First-principles data

compound & symmetry & functional & result \\
\hline
trigonal Sn$_3$Si & No. 156 & SCAN & unit-cell volume (12 atoms) 372.4 Å³; volume per atom 31.03 Å³ \\
rhombohedral KBaI$_3$ & No. 148 & WC & unit-cell volume (hexagonal axes, Z = 6) 1487 Å³ \\
C18H10Cl2O2Te2 & P-1 & MACE-MPA-0+D3(BJ) (machine-learned potential) & unit-cell volume 429.7 Å³; number of atoms in the cell 34 \\
Ta2O5 & Cmmm & DFT-PBE & unit-cell volume 197.8 Å³; number of formula units Z 2 \\
tetragonal SrCuZnAs$_2$ & No. 119 & PET-MAD-S 1.6 (machine-learned potential) & unit-cell volume 204.8 Å³; number of formula units Z 2 \\
monoclinic Ag$_2$As$_2$S$_3$Te$_2$Se & No. 8 & PET-OMat-S (machine-learned potential) & unit-cell volume 523.8 Å³; number of atoms in the cell 20; volume per atom 26.19 Å³ \\
GaAlB2Sb4 & Cm & PET-MAD-S 1.6 (machine-learned potential) & unit-cell volume 369.9 Å³; number of atoms in the cell 16 \\
rhombohedral CaGd$_3$Tb$_4$N$_8$ & No. 166 & DFT-r2SCAN & unit-cell volume (hexagonal axes) 724.8 Å³; number of formula units Z 3 \\
SnTiSe4 & I-4 & DFT-r2SCAN & unit-cell volume 364.7 Å³; number of atoms in the cell 12 \\
In6S7 & P21/m & DFT-PBEsol & unit-cell volume 584.7 Å³; number of atoms in the cell 26 \\
triclinic Ce$_5$Ru$_3$Al$_2$ & No. 1 & DFT-r2SCAN & unit-cell volume (Z = 2) 464.4 Å³ \\
beta-quartz silicon(IV) oxide & - & DFT-PBE & unit-cell volume 126.2 Å³; number of formula units Z 3; volume per atom 14.03 Å³ \\
2H-silver aluminium oxide & - & AM05 & unit-cell volume (Z = 2) 87.76 Å³ \\
hexagonal NbSSe & No. 187 & GFN1-xTB (tight binding) & unit-cell volume 196.0 Å³; number of atoms in the cell 12; volume per atom 16.34 Å³ \\
cubic TiAg & No. 221 & MACE-MPA-0 (machine-learned potential) & unit-cell volume (Z = 1) 35.55 Å³; volume per atom 17.78 Å³ \\
orthorhombic Ge$_2$MoO$_6$ & No. 60 & DFT-r2SCAN & unit-cell volume 351.0 Å³; number of formula units Z 4; volume per atom 9.750 Å³ \\
hexagonal Hf$_5$RhGe$_3$ & No. 193 & DFT-r2SCAN & unit-cell volume (18 atoms) 331.6 Å³; volume per atom 18.42 Å³ \\
tetragonal Sc$_5$Mg$_2$Rh$_2$Ga & No. 127 & DFT-r2SCAN & unit-cell volume 418.0 Å³; number of atoms in the cell 20 \\
orthorhombic YCo$_2$Ge & No. 63 & SevenNet-0 (machine-learned potential) & unit-cell volume 259.5 Å³; number of formula units Z 4 \\
tetragonal CoIrAgAl$_3$ & No. 139 & DFT-PBEsol & unit-cell volume (24 atoms) 327.6 Å³ \\
CaF2-type cobalt disilicide & - & SCAN & unit-cell volume (12 atoms) 148.9 Å³ \\
monoclinic Na$_3$CrH$_6$ & No. 12 & DFT-PBEsol & unit-cell volume (20 atoms) 220.8 Å³ \\
2H-YCuO$_2$ & No. 194 & DFT-PBE & unit-cell volume (Z = 2) 125.1 Å³ \\
orthorhombic ZrMnSi$_2$ & No. 31 & PET-OMat-S (machine-learned potential) & unit-cell volume 117.8 Å³; number of atoms in the cell 8 \\
monoclinic Na$_2$Nb$_4$O$_{11}$ & No. 12 & SevenNet-0+D3(BJ) (machine-learned potential) & unit-cell volume 501.0 Å³; number of atoms in the cell 34 \\
Ti2Nb2CN & P3m1 & PET-OMAD-S (machine-learned potential) & unit-cell volume (6 atoms) 78.41 Å³ \\
BaSrTi2O6 & Cm & DFT-r2SCAN & unit-cell volume (20 atoms) 249.4 Å³ \\
orthorhombic NaMnBr$_3$ & No. 40 & r2SCAN+U+rVV10 & unit-cell volume (20 atoms) 633.6 Å³ \\
1T-tantalum disulphide & - & PBE+D3(BJ) & unit-cell volume 55.62 Å³; number of atoms in the cell 3 \\
AlB2-type zirconium boride & - & DFT-r2SCAN & unit-cell volume 30.86 Å³; number of formula units Z 1; volume per atom 10.29 Å³ \\
monoclinic SnSi$_3$Ge$_4$ & No. 6 & DFT-HSE06 & unit-cell volume (8 atoms) 185.0 Å³ \\
Yb2C & P-3m1 & DFT-r2SCAN & unit-cell volume (3 atoms) 69.63 Å³; volume per atom 23.21 Å³ \\